First-principles data

At the GGA-PBEsol level, tantalum vanadium carbide (Ta4VC4) in No. 87 shows a volume of the conventional unit cell of 208.1 Å³ and a number of formula units Z of 2.

At the r²SCAN level, the V-Au-Zn compound V2Au3Zn in No. 123 (remark: not the ground state; doubtful) shows a volume of the conventional unit cell of 92.64 Å³, a number of formula units Z of 1 and a volume per atom of 15.44 Å³.

According to LDA, mercury gallium chloride (HgGaCl4) in No. 2 has a volume of the conventional unit cell of 295.4 Å³, a number of atoms in the cell of 12 and a volume per atom of 24.62 Å³.

At the r²SCAN level, zirconium iron germanide (Zr3Fe4Ge4) in No. 71 shows a volume of the conventional unit cell of 345.2 Å³ and a number of atoms in the cell of 22.

At the r²SCAN level, Al3CuNiPdZrHf2 in No. 6 shows a volume of the conventional unit cell (Z = 1) of 147.6 Å³.

At the r²SCAN+rVV10 level, the Ba-Mg-Sn-Bi compound BaMgSnBi in No. 129 shows a volume of the conventional unit cell of 268.2 Å³ and a number of formula units Z of 2.

At the GGA-PBEsol level, barium strontium hafnium oxide (BaSrHf2O6) in No. 121 shows a volume of the conventional unit cell (20 atoms) of 278.1 Å³.

At the optB86b-vdW level, CsBr2F in No. 123 shows a volume of the conventional unit cell of 130.6 Å³ and a number of atoms in the cell of 4.

According to r²SCAN+D3, lithium calcium osmium oxide (LiCa3OsO6) in No. 167 has a volume of the conventional unit cell (hexagonal axes) of 786.1 Å³ and a number of atoms in the cell of 66.

According to r²SCAN, the Mg-Ir-Al compound MgIr2Al2 in No. 127 has a volume of the conventional unit cell of 151.1 Å³ and a number of formula units Z of 2.

According to PET-OMAD-S (machine-learned potential), the Pd-Au-Zn compound PdAu3Zn4 in No. 123 has a volume of the conventional unit cell (8 atoms) of 119.0 Å³.

At the GGA-PBEsol level, the W-Fe-Ni compound WFe3Ni4 in No. 139 shows a volume of the conventional unit cell of 177.9 Å³, a number of formula units Z of 2 and a volume per atom of 11.12 Å³.

At the MACE-MPA-0 (machine-learned potential) level, Sr2Ge2As3Cl3 in No. 8 (remark: doubtful: it relaxed to a cell whose proportions differ from the given one's by over 8%) shows a volume of the conventional unit cell of 597.0 Å³ and a number of atoms in the cell of 20.

At the PET-OMat-S (machine-learned potential) level, Zr3TiSiAl3 in No. 6 shows a volume of the conventional unit cell of 145.3 Å³ and a number of formula units Z of 1.

According to r²SCAN+U, Mg15V2O18 in C2 has a volume of the conventional unit cell of 1327 Å³ and a number of atoms in the cell of 140.

At the r²SCAN level, B1 KBr shows a volume of the conventional unit cell (Z = 4) of 288.6 Å³.